Calculated properties

Formula, Symmetry, Theory, Result
rubidium tetrafluoroborate, "P4̄3m, no. 215", PBE, conventional cell volume (Z = 1) 112.8 Å³
Bi₃LuSr₃, "Pnma, no. 62", r2SCAN+rVV10, conventional cell volume 1050 Å³; number of formula units Z 4
potassium hexachloromolybdate(IV), "Fm3̄m, no. 225", PBEsol, conventional cell volume (36 atoms) 909.7 Å³; volume per atom 25.27 Å³
Al₃S₄, "C2/m, no. 12", PBEsol, conventional cell volume 242.6 Å³; number of atoms in the cell 14
C14 Laves phase Fe₂Ti, "P6₃/mmc, no. 194", EAM (force field), conventional cell volume (Z = 4) 159.2 Å³
potassium hexafluoroarsenate, "R3̄m, no. 166", r2SCAN+rVV10, conventional cell volume (hexagonal axes) 323.3 Å³; number of formula units Z 3
Mn₂CaGe₂, "Fmmm, no. 69", SevenNet-l3i5 (machine-learned potential), conventional cell volume 352.7 Å³; number of formula units Z 4; volume per atom 17.64 Å³
Ge2SeTe, R-3m, PBE, conventional cell volume (hexagonal axes) 296.7 Å³; number of atoms in the cell 12
Sc₄O, "Pm3̄m, no. 221", OFR2, conventional cell volume 92.86 Å³; number of formula units Z 1
ZrPdF₈, "Pca2₁, no. 29", r2SCAN+rVV10, conventional cell volume (40 atoms) 515.6 Å³
Pd₂NdAs₂, "I4/mmm, no. 139", PBE, conventional cell volume 195.6 Å³; number of formula units Z 2
tantalum phosphide, "P6̄m2, no. 187", SevenNet-l3i5 (machine-learned potential), conventional cell volume 31.92 Å³; number of formula units Z 1; volume per atom 15.96 Å³